formula; space group; functional; result
rhombohedral ScTcC2; R-3m, no. 166; DFT (r2SCAN); "conventional cell volume (hexagonal axes) 129.5 Å³; number of formula units Z 3"
DyCoHg3; Pm-3m; DFT-PBE; "conventional cell volume 319.5 Å³; number of atoms in the cell 15"
rhombohedral Hf3TaSb4; R3, no. 146; PET-OMat-S (machine-learned potential); "conventional cell volume (hexagonal axes) 521.5 Å³; number of formula units Z 3"
Sc2Ni2In; P4/mbm; DFT (r2SCAN); "conventional cell volume 168.9 Å³; number of atoms in the cell 10"
MoReS3Se; Pm; r2SCAN+D3(BJ); "conventional cell volume (Z = 1) 109.9 Å³; volume per atom 18.31 Å³"
CoPd2In3; P-3m1; DFT-PBEsol; conventional cell volume (Z = 1) 98.40 Å³
cubic scandium(III) hydride (ScH3); Fm-3m, no. 225; r2SCAN+rVV10; "conventional cell volume 106.2 Å³; number of formula units Z 4"
tetragonal PdPtNi2; P4/mmm, no. 123; DFT (r2SCAN); conventional cell volume (Z = 1) 52.03 Å³
trigonal ZnGa2SiN4; P3m1, no. 156; DFT (r2SCAN); "conventional cell volume (Z = 1) 88.40 Å³; volume per atom 11.05 Å³"
rhombohedral ScBN2; R3m, no. 160; TM; "conventional cell volume (hexagonal axes) 238.1 Å³; number of formula units Z 6; volume per atom 9.921 Å³"
tetragonal YbH4As2; I4_1/amd, no. 141; DFT (r2SCAN); "conventional cell volume 486.3 Å³; number of atoms in the cell 28"
trigonal FeAl2Sb3; P3m1, no. 156; DFT (r2SCAN); "conventional cell volume 173.1 Å³; number of formula units Z 1"
hexagonal GaBAs2; P-6m2, no. 187; DFT (LDA); "conventional cell volume 86.10 Å³; number of formula units Z 1"
rhombohedral BaTaP2; R-3m, no. 166; PET-MAD-S 1.6 (machine-learned potential); "conventional cell volume (hexagonal axes) 268.9 Å³; number of formula units Z 3"
monoclinic La3Sc2N5; C2/m, no. 12; DFT-PBEsol; conventional cell volume (20 atoms) 305.9 Å³
hexagonal TiNiP; P-6m2, no. 187; DFT (LDA); "conventional cell volume 37.42 Å³; number of formula units Z 1"